First-principles data

La5Rh2In [I4/mcm]; DFT-r2SCAN; E above hull 14 meV/atom; cohesive energy 4.74 eV/atom; density of states at the Fermi level 0.85 per eV per atom; Sommerfeld constant without mass enhancement 16.00 mJ/(mol K²); mass density 7.17 g/cc
SnAu11La [C2/m]; DFT-r2SCAN; E above hull 49 meV/atom; cohesive energy 3.68 eV/atom; density of states at the Fermi level 0.29 per eV per atom; Sommerfeld constant without mass enhancement 9.0 mJ/(mol K²); mass density 15.67 g/cc; spin-orbit-corrected formation energy per atom -0.230 eV/atom
AgIn4Ni [P4/mmm]; PBEsol+DMFT; Sommerfeld coefficient γ 5.814 mJ/(mol K²)
InSc2S4 [Fd-3m]; DFT-r2SCAN; E above hull 59 meV/atom; cohesive energy 4.89 eV/atom; density of states at the Fermi level 0.43 per eV per atom; Sommerfeld constant without mass enhancement 7.00 mJ/(mol K²); mass density 3.49 g/cc